Calculated properties

1. rhombohedral Fe5Co2 [R-3m]: r²SCAN formation energy per atom -0.15 eV atom⁻¹
2. CaAuSb [P63/mmc]: r²SCAN real part of the dielectric function at 633 nm 11, imaginary dielectric function ε_2(633 nm) 24
3. LaPdAl6 [P4/mmm]: r²SCAN resistivity–mean free path product along the worst axis 28.1 ×10⁻¹⁶ Ω m²
4. tetragonal FrLiTe [P4/nmm]: r²SCAN+rVV10 average Bader volume per Fr atom 45.0 Å3, average Bader volume per Li atom 4.3 Å3, average Bader volume per Te atom 57.5 Å3
5. monoclinic KH3Se2O8 [P21/c], Li in an interstitial position (Li_{i}), in equilibrium with the competing phases the host would decompose into: r²SCAN with HSE06 band edges (remark: further charges may be stable) ΔE_f(q = +1) with the Fermi energy at the VBM -1.65 eV
6. tetragonal CaLa2Mg5 [I4/mmm]: r²SCAN modulus of rigidity (G) 13.9 GPa, Young's modulus E 36.4 GPa, negative ratio of transverse to axial strain 0.31, density 3.16 g/cc, bulk modulus under hydrostatic loading 31.9 GPa, elastic anisotropy (universal index) 6.8
7. triclinic C6H12MnO14P2 [P-1]: HSE06 calculated smallest direct gap 3.85 eV
8. tetragonal WPt14Cu [P4/mmm]: r²SCAN average Bader volume per W atom 12.1 Å3, average Bader volume per Pt atom 15.7 Å3, average Bader volume per Cu atom 9.9 Å3
9. orthorhombic HfNb2Si [Cmcm]: r²SCAN plasma frequency ω_p 3.12 eV, square root of the mean-square Fermi velocity 2.96 ×10⁵ m/s, resistivity–mean free path product (ρλ) 17.0 ×10⁻¹⁶ Ω m², lowest free-carrier plasma energy 2.63 eV, largest intraband plasma frequency 3.44 eV, figure of merit ρλ along the optimal transport axis 14.7 ×10⁻¹⁶ Ω m²
10. hexagonal Rb2Cu2SeTe [P-6m2]: PET-MAD-S 1.6 (machine-learned potential) Voigt–Reuss–Hill shear modulus 21.37 GPa, aggregate Young's modulus Y (VRH) 53.06 GPa, elastic tensor component C11 83.74 GPa, elastic tensor component C12 29.87 GPa, elastic tensor component C13 14.07 GPa, elastic tensor component C33 44.83 GPa
11. trigonal RbSnSbI6 [P312]: r²SCAN+rVV10 principal EFG component V_zz at the Sb site -0.008 ×10²¹ V/m², EFG asymmetry parameter η at the Sb site 0.00, modulus of the antimony nuclear quadrupole coupling e²Qq/h 0.100 MHz, Sb NQR frequency ν_NQR (highest line) 0.030 MHz, principal EFG component V_zz at the I site -31.2 ×10²¹ V/m², EFG asymmetry parameter η at the I site 0.96
12. rhombohedral Ca3MgSc3Te8 [R-3m]: r²SCAN+rVV10 stiffness coefficient c11 87.9 GPa, stiffness coefficient c12 25.7 GPa, stiffness coefficient c13 31.4 GPa, stiffness coefficient c33 73.4 GPa, stiffness coefficient c44 37.2 GPa, stiffness coefficient c14 -12.2 GPa
13. FeCoB [Ima2]: HSE06 net magnetic moment μ 1.58 μB/atom
14. monoclinic TlV4O8 [Cm]: r²SCAN+U valence-band effective DOS at 300 K 5.7e+20 cm⁻³, VB1–VB2 splitting in the spin channel of the VBM 0.07 eV, energy offset to the valence-band maximum of the other spin channel 1.67 eV
15. orthorhombic Ba2RhO5 [Pnma]: r²SCAN shifted to the HSE06 gap long-wavelength refractive index 2.75, high-frequency relative permittivity 7.55, n(589 nm) 3.73, long-wavelength Δn 0.097, optical birefringence at 589 nm 0.684, optical absorption edge at 1 μm⁻¹ (direct transitions only) 1.71 eV
16. tetragonal Sc4Ni3Ru [P4/mmm]: r²SCAN DOS(E_F) 0.60 per eV per atom
17. MgHgCd2Se4 [I-42m], electrons: HSE06+SOC Seebeck coefficient S at T = 900 K and doping concentration 1e+18 cm⁻³ -383 μV K⁻¹, Seebeck coefficient S at T = 900 K and doping concentration 1e+19 cm⁻³ -196 μV K⁻¹, Seebeck coefficient S at T = 900 K and doping concentration 1e+20 cm⁻³ -68 μV K⁻¹
18. FrYSe2 [R-3m]: r²SCAN+D3(BJ)-ATM minimum optical phonon frequency ω_min at the Γ point (imaginary modes negative) 49.01 1/cm, orientationally averaged electronic relative permittivity ε_r,∞ 5.195, long-wavelength refractive index n_∞ averaged over polarisation directions 2.279, n_e − n_o -0.118
19. trigonal TlPt2S3 [P-3m1], at T = 600 K: r²SCAN median mean free path (MFP) of heat-conducting phonons 7.7 nm, median group velocity v_g of the heat carriers 1.5 km s⁻¹, median heat-carrier lifetime 5.6 ps
20. junction between K0.5Na0.5TaO3 and LaGa0.5Sc0.5O3, (001) orientation, at the in-plane lattice constant of SrTiO3: a dielectric-dependent hybrid+SOC (remark: this method failed a lab check: barrier for electrons) conduction band discontinuity ΔE_c (positive if higher in LaGa0.5Sc0.5O3) 2.922 eV
21. monoclinic Cd3ZnSe3Te [Cm]: MACE-MPA-0 (machine-learned potential) volume 30.1 Å3/atom
22. orthorhombic Hf2CoN [Cmcm], under uniaxial strain of -0.8% in the [010] direction: r²SCAN (remark: without LO-TO splitting) highest phonon wavenumber at q = 0 (without LO–TO splitting) 493 1/cm
23. Ca4Pd7Au6 [Im-3m]: r²SCAN Ca-3d N(E_F) per eV per Ca atom 0.15, Pd-4d N(E_F) per eV per Pd atom 0.15, Au-5d N(E_F) per eV per Au atom 0.056
24. monoclinic Cu2ZnSiTe2S2 [C2]: r²SCAN+rVV10 maximum acousto-optical figure of merit n⁶p²/(ρv³) for longitudinal sound waves 17.22 10⁻¹⁵ s³/kg, maximum n⁷p²/(ρv) for Brillouin scattering 345.1 10⁻⁹ m² s/kg, pressure dependence of the mean index of refraction d⟨n⟩/dP -2.55 10⁻³ per GPa, maximum stress-optic coefficient 45.6 per TPa
25. Nb3MnB7 [Cmcm]: r²SCAN volume 9.1 Å3/atom
26. triclinic Au3ScO6 [P-1], at T = 600 K: r²SCAN cubic-to-harmonic force ratio in percent at classical thermal displacements 20, percentage contribution of four-phonon processes to the scattering of heat-carrying phonons 21, percent of lattice heat conduction due to interband phonon tunneling 8
27. Ba2MgAu3Sn4 [P-4m2], 119Sn Mössbauer spectrum: r²SCAN mean isomer shift δ with respect to CaSnO3 or SnO2 2.09 mm/s
28. tetragonal BaSrHfS4 [I4mm]: r²SCAN+rVV10 shifted to the HSE06 gap calculated absorption onset relative to the band gap 0.44 eV, optical absorption edge at 10 μm⁻¹ (direct transitions only) 2.92 eV, absorption coefficient at 589 nm from direct transitions 1.5 per μm, maximum theoretical PV efficiency for a 0.5-micrometer-thick absorber (direct absorption only) 15.5 %
29. Ni2SiO4 spinel, (100)-oriented surface, terminated by a half-occupied layer of Ni2O4 over Si, Ni2O4, Si, Ni2O4, Si, Ni2O4 and Si: r²SCAN+U surface energy σ 1.62 J/m^2
30. ZrTi2AgN [P4/mmm], +2% uniaxial strain along [110]: PET-OMAD-S (machine-learned potential) minimum optical phonon frequency ω_min at the Γ point (imaginary modes negative) 121.0 1/cm
31. chalcopyrite ZnGeAs2, (101)-oriented surface, terminated by a half-occupied layer of As over Zn, As and Ge: r²SCAN surface energy σ 0.77 J/m^2
32. tetragonal Ti5V2FeC8 [I4/mmm], double counting: fixed, bands: pbesol, kelvin: 600: PBEsol+DMFT at 600 K with a fixed double counting percentage of magnetic-ion-derived states at the poorer edge of the DMFT gap E_g, reported as 0 if E_g is zero or set by a wide band 0.00 %